Simulation summary

manganese zinc carbide (Mn2ZnC) (R-3m); optB86b-vdW; magnetic moment 4.17 μB/formula unit